Calculated properties

Compound & Symmetry & System & Method & Remark & Result \\
\hline
La₈GeAs₅ & No. 82 & - & r2SCAN+rVV10 & - & ⟨q_Bader⟩(La) 1.35 e; ⟨q_Bader⟩(Ge) -1.86 e; ⟨q_Bader⟩(As) -1.78 e \\
orthorhombic TbMnO₃ & - & temperature: 300 K & r2SCAN+U & - & median MFP of heat-carrying phonons 38 nm; median group velocity of heat-carrying phonons 2.9 km s⁻¹; median relaxation time τ of the heat carriers 12 ps \\
SrMg2PtIn & I4mm & (100) surface, 6.6 Å film & r2SCAN+SOC & - & E_vac − E_F 3.36 eV \\
InPO4 & I41/amd & - & LDA & - & lowest zone-center optical phonon frequency (negative if imaginary) 90.71 cm^-1 \\
Cu2ZnGeTe3S & Cm & Al on Zn's site & HSE06 & - & (1+/0) thermodynamic transition level above the valence band edge 0.46 eV; (1+/0) thermodynamic transition level below the conduction band edge 0.02 eV \\
VRuIr₂ & No. 123 & - & r²SCAN & - & R at λ = 450 nm 71 %; R at λ = 550 nm 67 %; R at λ = 633 nm 65 %; R at λ = 650 nm 65 % \\
AgZn₂GaTe₄ & No. 8 & - & HSE06 & - & HSE06 minimum same-k energy spacing from the lowest conduction band to the next near the conduction band minimum (up to 5 eV) 0.98 eV \\
VPO₄ & No. 9 & - & HSE06 & - & calculated electronic band gap 3.57 eV \\
CaNiScO4 & Pc & - & r2SCAN+U & - & largest atom-resolved magnetic moment 1.65 μB; saturation magnetic polarisation J_s 0.15 T; energy gain of the FM state over the most stable alternative spin configuration 3 meV per magnetic atom \\
Sc4C2BiSb & P-6m2 & - & r²SCAN & - & unscreened free-carrier plasma energy ħω_p 4.39 eV; minimum unscreened plasma energy over polarizations 1.02 eV; lowest bulk plasmon energy 14.38 eV; opaque-surface solar absorptance α_sol 45 %; T_lum (film thickness 10 nm) 31 %; spectral width of the hyperbolic regime 0.20 eV \\
Mg₂(SeO₃)F₂ & No. 62 & Mg-site Sc & r2SCAN with HSE06 band edges & further charges may be stable & zero-phonon transition energy for hole capture by the q = -1 defect 4.29 eV; relaxation energy for hole capture in charge state -1 1.32 eV; average phonon energy for hole capture in charge state -1 56 meV; lower bound on the HR factor for hole capture at charge -1 23.3; classical activation barrier to radiationless hole capture at a centre of charge -1 1.68 eV; emission peak energy for radiative hole capture in charge state -1 2.98 eV \\
Sc3Mg2In & P-3m1 & - & r²SCAN & - & density of electronic states at ε_F 0.78 per eV per atom \\
V₃MoO₆ & No. 146 & double counting: fixed, bands: pbesol, kelvin: 600 & PBEsol+DMFT at 600 K with a fixed double counting & - & magnetic-ion contribution to the states at the poorer edge of the DMFT gap (0 if there is no gap or a wide band sets it) 0.00 % \\
BaC & No. 12 & - & r²SCAN & - & magnetization M 0.00 μB/atom \\
SrNbO₃ & No. 140 & - & r²SCAN & - & formation energy from the elements -3.09 eV per atom \\
Cu₂Mn(AsO₄)₂ & No. 2 & - & r2SCAN+U & - & magnetization M 0.00 μB/atom \\